DFT results

When IrMn₃Ag₂ (Pm) (-2% biaxial strain in the (001) plane) is calculated with GGA-PBEsol, the longest distance from Ir to its first shell of neighbours is 2.972 Å and the strain normal to the (001) plane is 2.666 %.